[r2SCAN+rVV10] CdInSbSe [R3m]: centroid of the phonon DOS = 118 cm⁻¹, first-moment Debye temperature = 227 K, width of the largest phonon bandgap = 0 cm⁻¹, ZPE = 22.0 meV per atom, gravimetric heat capacity at constant volume (298 K) = 0.225 kJ/(kg K)
[HSE06] monoclinic Ti5MnIr6 [#10], vanadium substituting for Ti (next to 8 Ir and 4 Ti), 1 out of 10 (remark: not the ground state; doubtful: it includes the strain energy of another functional's geometry): substitution energy = 0.20 eV